First-principles data

We ran r²SCAN on Na2PdCl4 (P4/ncc) (at 300 K) and found that its phonon thermal conductivity is 0.97 W/m·K, its phonon thermal conductivity of the isotopically pure crystal is 0.98 W/m·K, its phonon thermal conductivity κph in grains of size 100 nm is 0.83 W/m·K, its lattice thermal diffusivity is 0.61 mm²/s, its isochoric heat capacity Cv is 1.59 MJ/(m³ K) and its heat-capacity-weighted anharmonic linewidth (% of frequency) is 5.8.
We ran r²SCAN on Ba2Lu2O5 (Ima2) (for T = 300 K) and found that its lattice thermal conductivity κL in the a direction is 2.4 W/m·K, its κL along b is 2.5 W/m·K and its lattice thermal conductivity along [001] is 2.6 W/m·K.
We ran r²SCAN on tetragonal Nd2MoO6 (I41/acd) (for T = 600 K) and found that its lattice thermal conductivity κL in the a direction is 2.2 W/m·K, its κL along b is 2.2 W/m·K and its lattice thermal conductivity along [001] is 1.4 W/m·K.
When Sc4SbN3 (P63/mmc) (for T = 600 K) is calculated with r²SCAN (remark: metallic, and in good metals electrons carry most of the heat; the lattice part leaves out scattering by electrons, so may be too high), the lattice thermal conductivity κL in the a direction is 6.3 W/m·K, the κL along b is 6.3 W/m·K and the lattice thermal conductivity along [001] is 2.4 W/m·K.
When Cs4Cu3F10 (C2) (for T = 300 K) is calculated with r²SCAN, the phonon thermal conductivity is 0.75 W/m·K, the phonon thermal conductivity of the isotopically pure crystal is 0.75 W/m·K, the phonon thermal conductivity κph in grains of size 100 nm is 0.66 W/m·K, the lattice thermal diffusivity is 0.37 mm²/s, the isochoric heat capacity Cv is 2.05 MJ/(m³ K) and the heat-capacity-weighted anharmonic linewidth (% of frequency) is 6.4.
When Y2MnScS6 (P21/c) (for T = 600 K) is calculated with r²SCAN, the lattice thermal conductivity κL in the a direction is 1.0 W/m·K, the κL along b is 1.2 W/m·K and the lattice thermal conductivity along [001] is 1.1 W/m·K.
We ran r²SCAN on NdPO4 (P21/c) (at 600 K) and found that its phonon thermal conductivity is 2.1 W/m·K, its phonon thermal conductivity of the isotopically pure crystal is 2.1 W/m·K, its phonon thermal conductivity κph in grains of size 100 nm is 1.8 W/m·K, its lattice thermal diffusivity is 0.71 mm²/s, its isochoric heat capacity Cv is 2.94 MJ/(m³ K) and its heat-capacity-weighted anharmonic linewidth (% of frequency) is 3.5.
When KAlAs2O7 (P-1) (for T = 300 K) is calculated with r²SCAN, the lattice thermal conductivity κL in the a direction is 2.1 W/m·K, the κL along b is 2.2 W/m·K and the lattice thermal conductivity along [001] is 2.0 W/m·K.
We ran r²SCAN on Li4SrN2 (I41/amd) (for T = 300 K) and found that its phonon thermal conductivity is 7.9 W/m·K, its phonon thermal conductivity of the isotopically pure crystal is 8.1 W/m·K, its phonon thermal conductivity κph in grains of size 100 nm is 6.3 W/m·K, its lattice thermal diffusivity is 3.5 mm²/s, its isochoric heat capacity Cv is 2.29 MJ/(m³ K) and its heat-capacity-weighted anharmonic linewidth (% of frequency) is 2.3.
When double perovskite Sr2GdRuO6 (for T = 300 K) is calculated with r²SCAN, the lattice thermal conductivity κL in the a direction is 2.9 W/m·K, the κL along b is 2.9 W/m·K and the lattice thermal conductivity along [001] is 3.0 W/m·K.
We ran r²SCAN on La2O2Se (lanthanum oxyselenide) (P-3m1) (for T = 600 K) and found that its phonon thermal conductivity is 4.7 W/m·K, its phonon thermal conductivity of the isotopically pure crystal is 4.7 W/m·K, its phonon thermal conductivity κph in grains of size 100 nm is 3.5 W/m·K, its lattice thermal diffusivity is 2.4 mm²/s, its isochoric heat capacity Cv is 1.93 MJ/(m³ K) and its heat-capacity-weighted anharmonic linewidth (% of frequency) is 4.0.
We ran r²SCAN on KNaNdTaO5 (P4/nmm) (for T = 300 K) and found that its phonon thermal conductivity is 2.8 W/m·K, its phonon thermal conductivity of the isotopically pure crystal is 2.8 W/m·K, its phonon thermal conductivity κph in grains of size 100 nm is 2.1 W/m·K, its lattice thermal diffusivity is 1.2 mm²/s, its isochoric heat capacity Cv is 2.22 MJ/(m³ K) and its heat-capacity-weighted anharmonic linewidth (% of frequency) is 3.9.
When Co2MnSe4 (C2/m) (for T = 300 K) is calculated with r²SCAN (remark: metallic, and in good metals electrons carry most of the heat; the lattice part leaves out scattering by electrons, so may be too high), the phonon thermal conductivity is 4.1 W/m·K, the phonon thermal conductivity of the isotopically pure crystal is 4.2 W/m·K, the phonon thermal conductivity κph in grains of size 100 nm is 3.2 W/m·K, the lattice thermal diffusivity is 1.9 mm²/s, the isochoric heat capacity Cv is 2.15 MJ/(m³ K) and the heat-capacity-weighted anharmonic linewidth (% of frequency) is 1.4.
When BeS (beryllium sulphide) (P63mc) (for T = 300 K) is calculated with r²SCAN, the phonon thermal conductivity is 98 W/m·K, the phonon thermal conductivity of the isotopically pure crystal is 100 W/m·K, the phonon thermal conductivity κph in grains of size 100 nm is 41 W/m·K, the lattice thermal diffusivity is 47 mm²/s, the isochoric heat capacity Cv is 2.08 MJ/(m³ K) and the heat-capacity-weighted anharmonic linewidth (% of frequency) is 0.32.
When MoPO4 (Cmcm) (at 600 K) is calculated with r2SCAN+U, the lattice thermal conductivity κL in the a direction is 15 W/m·K, the κL along b is 9.0 W/m·K and the lattice thermal conductivity along [001] is 11 W/m·K.
When Ca3Al2O6 (I4/mmm) (at 600 K) is calculated with r²SCAN, the phonon thermal conductivity is 4.1 W/m·K, the phonon thermal conductivity of the isotopically pure crystal is 4.1 W/m·K, the phonon thermal conductivity κph in grains of size 100 nm is 3.8 W/m·K, the lattice thermal diffusivity is 1.2 mm²/s, the isochoric heat capacity Cv is 3.33 MJ/(m³ K) and the heat-capacity-weighted anharmonic linewidth (% of frequency) is 6.3.
When AgZnScF6 (P-31c) (for T = 300 K) is calculated with r²SCAN, the lattice thermal conductivity κL in the a direction is 1.7 W/m·K, the κL along b is 1.7 W/m·K and the lattice thermal conductivity along [001] is 0.96 W/m·K.
We ran r²SCAN on LiBa2B5O10 (P21/m) (for T = 600 K) and found that its phonon thermal conductivity is 1.3 W/m·K, its phonon thermal conductivity of the isotopically pure crystal is 1.4 W/m·K, its phonon thermal conductivity κph in grains of size 100 nm is 1.3 W/m·K, its lattice thermal diffusivity is 0.46 mm²/s, its isochoric heat capacity Cv is 2.92 MJ/(m³ K) and its heat-capacity-weighted anharmonic linewidth (% of frequency) is 5.4.
We ran r²SCAN on SnNb2O6 (tin niobate) (R3m) (for T = 300 K) and found that its lattice thermal conductivity κL in the a direction is 1.2 W/m·K, its κL along b is 1.2 W/m·K and its lattice thermal conductivity along [001] is 1.0 W/m·K.
When Zn3Te2Se (Cc) (for T = 300 K) is calculated with r2SCAN+rVV10, the lattice thermal conductivity κL in the a direction is 11 W/m·K, the κL along b is 10 W/m·K and the lattice thermal conductivity along [001] is 11 W/m·K.
We ran r²SCAN on CsB3O5 (cesium triborate) (P212121) (for T = 300 K) and found that its phonon thermal conductivity is 1.3 W/m·K, its phonon thermal conductivity κph in grains of size 100 nm is 1.2 W/m·K, its lattice thermal diffusivity is 0.78 mm²/s and its isochoric heat capacity Cv is 1.66 MJ/(m³ K).
When Pt2CrSe6 (C2/m) (for T = 300 K) is calculated with r2SCAN+rVV10 (remark: metallic, and in good metals electrons carry most of the heat; the lattice part leaves out scattering by electrons, so may be too high), the lattice thermal conductivity κL in the a direction is 1.8 W/m·K, the κL along b is 19 W/m·K and the lattice thermal conductivity along [001] is 5.7 W/m·K.
We ran r²SCAN on pyrochlore Tl2Pt2O7 (for T = 300 K) and found that its phonon thermal conductivity is 10 W/m·K, its phonon thermal conductivity of the isotopically pure crystal is 10 W/m·K, its phonon thermal conductivity κph in grains of size 100 nm is 5.1 W/m·K, its lattice thermal diffusivity is 3.9 mm²/s, its isochoric heat capacity Cv is 2.61 MJ/(m³ K) and its heat-capacity-weighted anharmonic linewidth (% of frequency) is 1.0.
We ran r2SCAN+rVV10 on KGaCl4 (potassium tetrachlorogallate) (Pnna) (for T = 300 K) and found that its lattice thermal conductivity κL in the a direction is 0.59 W/m·K, its κL along b is 0.53 W/m·K and its lattice thermal conductivity along [001] is 0.39 W/m·K.